Crystal & Symmetry & Functional & Remark & ΔE_mix vs. Pm In2GaN3 and Pm In2AlN3 [meV atom⁻¹] \\
\hline
monoclinic In4AlGaN6 & Pm, monoclinic & vdW-DF-C09 & doubtful: it includes the strain energy of another functional's geometry & 1.044 \\